Computed values

Hf2ZrC3 in P-3m1 | r²SCAN, quasi-harmonic to first order, at constant pressure, with the electrons' part, if any | CP (r²SCAN, T = 300 K): 114.6 J/(mol K)
Lu3FeSb in P4/mmm, on the lattice of La3FeSb | PBEsol+DMFT | electronic specific-heat coefficient γ: 15.155 mJ/(mol K²)